{"formula": "C22H4F8O2", "sg": "P-1, no. 2", "xc": "r2SCAN+D3(BJ)", "cell volume V [Å³]": 377.9, "number of formula units Z": 1}
{"formula": "SrPbLa2CoTe2O12", "sg": "R3", "xc": "r2SCAN+rVV10", "unit cell volume (hexagonal axes, 57 atoms) [Å³]": 741.8}
{"formula": "TlAsGe2N4", "sg": "I-4", "xc": "PBEsol", "conventional cell volume [Å³]": 221.4, "number of formula units Z": 2, "volume per atom [Å³]": 13.84}
{"formula": "InCuBaH6", "sg": "F-43m, no. 216", "xc": "PET-OMat-S (machine-learned potential)", "cell volume V (36 atoms) [Å³]": 473.4, "volume per atom [Å³]": 13.15}
{"formula": "Y2OTe2", "sg": "Ibam, no. 72", "xc": "r2SCAN+rVV10", "unit cell volume (Z = 4) [Å³]": 495.8}
{"formula": "BiTl3Se3", "sg": "R3m, no. 160", "xc": "r2SCAN", "unit cell volume (hexagonal axes) [Å³]": 673.0, "number of formula units Z": 3}
{"formula": "Ga7InSe6S2", "sg": "P3m1, no. 156", "xc": "PET-OMAD-S+D3(BJ) (machine-learned potential)", "unit cell volume [Å³]": 362.9, "number of atoms in the cell": 16}
{"formula": "Sn2YCsO6", "sg": "I-42m, no. 121", "xc": "PBE", "unit cell volume [Å³]": 286.7, "number of formula units Z": 2, "volume per atom [Å³]": 14.33}